DFT results

Within r2SCAN+rVV10, LaSc2Te4 in Cmcm, No. 63 is found to have a shortest Sc–Te bond length of 2.88 Å and a shortest La–Te bond length of 3.20 Å.
Within r2SCAN, a dilute Cu solute in Ta2N in P-31m (remark: it replaces Ta; with a chemical potential of -0.39 eV for the replaced atom) is found to have a heat of solution with respect to the pure elemental solute of 2.14 eV.
Mn3PS8 in R-3m, No. 166 was studied in r2SCAN+rVV10 (remark: may be too low, without LO-TO splitting), where its phonon cut-off frequency ν_max equals 429 1/cm.
Within r2SCAN+rVV10, F-43m ZnSe(100) on C2/c CaAl4O7(100) is found to have a work of separation of 0.709 J/m2, a shortest film–substrate distance of 1.97 Å and an interface dipole barrier of 1.38 eV.
Within r2SCAN, Rb2PaTe3O12 in R-3m, No. 166 is found to have an imaginary part of the dielectric constant due to interband transitions at 0.5 eV of 0.00, an imaginary part of the dielectric constant due to interband transitions at 0.75 eV of 0.00, an imaginary part of the dielectric constant due to interband transitions at 1 eV of 0.00, an imaginary part of the dielectric constant due to interband transitions at 1.25 eV of 0.01, an imaginary part of the dielectric constant due to interband transitions at 1.5 eV of 0.05 and an imaginary part of the dielectric constant due to interband transitions at 2 eV of 0.24.
Na8Sb2Se in Immm, No. 71 was studied in r2SCAN+rVV10, where its shortest Na–Se bond length equals 2.87 Å, its minimum Na–Na interatomic distance equals 3.05 Å and its shortest Na–Sb bond length equals 3.16 Å.
Within r2SCAN, RbKNbF6 in P-31c is found to have a formation energy of -3.23 eV/atom.
rhombohedral PtCoO2(01-12) on hexagonal Ti2AlN(10-10) was studied in r2SCAN+rVV10, where its work of separation equals 2.32 J/m2, its shortest film–substrate distance equals 1.96 Å and its ΔΦ (film relative to the substrate) equals 1.16 eV.